{"formula": "Be2BPS6", "sg": "C2, #5", "xc": "HSEsol", "atomic volume [Å^3/atom]": 16}
{"formula": "rutile SnO2", "sg": "P42/mnm, #136", "case": "-2% biaxial strain in the (001) plane", "measured": "SnO2 (P42/mnm): band gap = 3.6 eV (n-type)", "xc": "HSE06+D3(BJ)", "calculated energy band gap [eV]": 3.0}
{"formula": "rock-salt LiCl", "measured": "shear modulus = 19.23 GPa (NaCl structure, polycrystal, 298 K, Voigt-Reuss-Hill average of single-crystal constants, from single-crystal elastic constants), Young's modulus = 47.97 GPa (NaCl structure, polycrystal, 298 K, Voigt-Reuss-Hill average of single-crystal constants, from single-crystal elastic constants), C11 = 49.4 GPa (rock-salt, single crystal, 298 K), C12 = 22.8 GPa (NaCl structure, single crystal, 298 K, adiabatic, ultrasonic), C44 = 24.6 GPa (single crystal, 300 K), Poisson's ratio = 0.248 (NaCl structure, polycrystal, 298 K, Voigt-Reuss-Hill average of single-crystal constants, from single-crystal elastic constants)", "xc": "PET-OMAD-S (machine-learned potential)", "GH [GPa]": 23.37, "Young's modulus E in the Hill approximation [GPa]": 57.05, "elastic constant C11 [GPa]": 62.24, "elastic constant C12 [GPa]": 19.94, "elastic constant C44 [GPa]": 24.98, "ν (Hill average)": 0.221}
{"formula": "CsLi4Cl5", "sg": "F-43m", "xc": "GGA-PBE", "volumetric mass density [g/cc]": 2.17, "decomposition energy (negative if stable) [meV/atom]": 105, "energy of cohesion [eV per atom]": 3.23}
{"formula": "BaNiH3", "sg": "Pm-3m", "xc": "r²SCAN", "E_form [eV per atom]": -0.4}
{"formula": "Sr2CeWS6", "sg": "P4/mmm", "xc": "r²SCAN", "remark": "doubtful: it includes the strain energy of another functional's geometry", "E_form [eV per atom]": -1.4}
{"formula": "KMgCr2F9", "sg": "P3m1, #156", "xc": "r2SCAN+U", "atomic volume [Å^3/atom]": 13}
{"formula": "Cd4TeS3", "sg": "P-43m, #215", "xc": "PET-MAD-S 1.6+D3(BJ) (machine-learned potential)", "lowest zone-center optical phonon frequency (negative if imaginary) [cm-1]": 43.71}
{"formula": "TcOF2", "sg": "Cc, #9", "xc": "r²SCAN", "volumetric mass density [g/cc]": 4.89, "decomposition energy (negative if stable) [meV/atom]": -21, "energy of cohesion [eV per atom]": 4.85}
{"formula": "Zr3TiN2", "sg": "Amm2", "case": "(010) surface, 11.5 Å film", "xc": "PET-MAD-S 1.6 (machine-learned potential)", "surface energy σ [J/m2]": 2.3}
{"formula": "CTe3Se", "sg": "Cm, #8", "xc": "LDA", "calculated energy band gap [eV]": 0.0}
{"formula": "RbBiSe2", "sg": "R-3m, #166", "case": "temperature: 300", "xc": "Boltzmann equation in PET-MAD, on a structure that the potential relaxed and DFT didn't", "off-diagonal fraction κOD/κL at room temperature (phonon Boltzmann transport, MLFF) [%]": 13, "4ph share of the total scattering rate of heat-carrying phonons at room temperature (phonon BTE with an ML potential) [%]": 14, "MFP below which phonons contribute 50% of κ_lat at room temperature (ML potential, BTE) [nm]": 6.2}